Computed values

formula & space group & method & result \\
\hline
NaSbTe$_{2}$ & R$\bar{3}$m & DFT (PBEsol) & volume of the unit cell (hexagonal axes) 371.2 Å³; number of atoms in the cell 12 \\
W$_{6}$ZnSiSe$_{6}$ & P$\bar{6}$ & WC & volume of the unit cell 256.9 Å³; number of atoms in the cell 14 \\
SrGa$_{2}$P$_{2}$ & P6$_{3}$/mmc & r²SCAN+rVV10 & volume of the unit cell (10 atoms) 221.3 Å³ \\
EuAg$_{3}$Hg$_{2}$ & Cmmm & SevenNet-0 (machine-learned potential) & volume of the unit cell (12 atoms) 286.9 Å³ \\
LaIr$_{3}$Si$_{2}$ & P6/mmm & r2SCAN meta-GGA & volume of the unit cell (Z = 1) 100.7 Å³; volume per atom 16.79 Å³ \\
RbKBa$_{3}$Sr$_{3}$ & Pm & DFT (PBEsol) & volume of the unit cell (8 atoms) 479.8 Å³ \\
LuO$_{2}$ & C2/m & MACE-MPA-0 (machine-learned potential) & volume of the unit cell 146.5 Å³; number of formula units Z 4; volume per atom 12.21 Å³ \\
CdZn$_{2}$S$_{3}$ & I$\bar{4}$m2 & Stillinger-Weber (force field) & volume of the unit cell (Z = 2) 256.2 Å³ \\